Simulation summary

Crystal	Symmetry	Functional	Remark	Result
VNb2C	P63/mmc	GGA-PBE	not the ground state	net moment 1.49 μB/formula unit
CoPdNi	P3m1, no. 156	revPBE	another spin order may be lower	total magnetic moment 2.78 μB/formula unit